First-principles data

Formula & Symmetry & System & Functional & Result \\
\hline
SrNiOS & P4/nmm & at 300 K & DFT (r2SCAN) & median group velocity of heat-carrying phonons along the direction of highest thermal conductivity 2.7 km s⁻¹; median phonon lifetime (heat-carrying modes, κ_max direction) 4.5 ps \\
K₂CoSe₂ & Ibam, #72 & temp. 300 K & r2SCAN+rVV10 & median group velocity of heat-carrying phonons along the direction of highest thermal conductivity 1.4 km s⁻¹; median phonon lifetime (heat-carrying modes, κ_max direction) 6.6 ps \\
quadruple perovskite CaCu₃Mn₄O₁₂ & - & temp. 600 K & r2SCAN+U & v_median of heat-carrying phonons 4.1 km s⁻¹ \\
ilmenite NaSbO3 & R-3 & at 300 K & DFT (r2SCAN) & median group velocity of heat-carrying phonons along the direction of highest thermal conductivity 2.9 km s⁻¹; median phonon lifetime (heat-carrying modes, κ_max direction) 12 ps \\
NiGeSe₃ & C2/m, #12 & temp. 600 K & r2SCAN+rVV10 & median group velocity of heat-carrying phonons along the direction of highest thermal conductivity 2.5 km s⁻¹; median phonon lifetime (heat-carrying modes, κ_max direction) 5.2 ps \\
InAlSe2 & I4/mcm & at 300 K & r2SCAN+rVV10 & median group velocity of heat-carrying phonons along the direction of highest thermal conductivity 2.3 km s⁻¹; median phonon lifetime (heat-carrying modes, κ_max direction) 3.5 ps \\
SrSn4Se8 & R-3m & at 300 K & r2SCAN+rVV10 & median group velocity of heat-carrying phonons along the direction of highest thermal conductivity 1.2 km s⁻¹; median phonon lifetime (heat-carrying modes, κ_max direction) 7.8 ps \\
NaHoSe2 & R-3m & at 300 K & r2SCAN+rVV10 & median group velocity of heat-carrying phonons along the direction of highest thermal conductivity 1.4 km s⁻¹; median phonon lifetime (heat-carrying modes, κ_max direction) 12 ps \\